Computed values

Crystal, Space group, System, Theory, Theoretical bandgap energy [eV]
Ta4InBi3O16, P1, -, HSE06 hybrid DFT, 4.18
RuAg2Zn5, I4/mmm, -, r2SCAN meta-GGA, 0.00
SiSe (silicon monoselenide), Pnma, -, r2SCAN meta-GGA, 0.57
BiAuRb2, Cmcm, -, HSE06 hybrid DFT, 1.33
Pd4Sr3P4, Pmmm, -, r2SCAN meta-GGA, 0.00
Cd5MgS6, C222, -, r2SCANh, 2.52
BiCaKI6, P312, under biaxial strain of +1.6% in the (0001) plane, DD-RSH-CAM, 4.53
ordered Mg0.5Cd0.5S, P-4m2, -, HSE06 hybrid DFT, 3.15